Computed values

Conduction electrons in CaBaSi [P4/nmm, no. 129] was studied in HSE06 + SOC, where its thermopower S with 1e+18 carriers/cm³ at 900 K equals -205 μV K⁻¹, its thermopower S with 1e+19 carriers/cm³ at 900 K equals -244 μV K⁻¹ and its thermopower S with 1e+20 carriers/cm³ at 900 K equals -133 μV K⁻¹. Tl₂Pt₃ [P6₃/mmc, no. 194] was studied in r2SCAN, where its bare conduction-electron plasma energy Ep equals 1.95 eV, its lowest plasmon energy equals 10.94 eV, its solar absorptance αs (opaque) equals 39 %, its T_lum (film thickness 10 nm) equals 14 %, its hyperbolic window width equals 0.00 eV and its average interband ε₂ between 800 and 2500 nm equals 48. Sc₂₃CuSe₂₄S₂₄ [P1, no. 1] was studied in r2SCAN, where its average volume per atom equals 22 Å³ per atom. Holes in Ca2NCl [R-3m] was studied in r²SCAN + SOC (remark: The holes are so heavy that they may hop rather than move in bands, which the calculation assumes), where its thermopower S with 1e+18 carriers/cm³ at 600 K equals 896 μV K⁻¹, its thermopower S with 1e+19 carriers/cm³ at 600 K equals 698 μV K⁻¹, its thermopower S with 1e+20 carriers/cm³ at 600 K equals 500 μV K⁻¹ and its thermopower S with 1e+21 carriers/cm³ at 600 K equals 301 μV K⁻¹. Ti2Ga on AlN(000-1) was studied in r²SCAN with HSE06 band edges (remark: this method failed its lab check), where its n-type Schottky barrier height equals 0.96 eV and its p-type Schottky barrier height equals 4.65 eV. Within r2SCAN, TiTaCo2 [P4/mmm] (remark: metallic, and in good metals electrons carry most of the heat) is found to have a K/G of 2.23, a longitudinal sound velocity of 5.39 km s⁻¹, a transverse sound velocity of 2.85 km s⁻¹, a mean sound velocity vm of 3.19 km s⁻¹, a Debye temperature θD of 395 K and a minimum lattice thermal conductivity of 1.1 W/(m K). Within r²SCAN and r²SCAN+rVV10, ordered Ba₃As₀.₅P₁.₅ [R3, no. 146] (remark: signs depend on the cell's orientation) is found to have a purely electronic Pockels coefficient r13 of 0.19 pm/V, a purely electronic Pockels coefficient r33 of 0.35 pm/V, a purely electronic Pockels coefficient r51 of 0.17 pm/V, a purely electronic Pockels coefficient r22 of 0.15 pm/V, a purely electronic Pockels coefficient r41 of 0.00 pm/V and a purely electronic Pockels coefficient r11 of 0.06 pm/V. Within r2SCAN, WBa₃O₆ [P-1, no. 2] is found to have an effective mass of electrons of 0.98 m₀.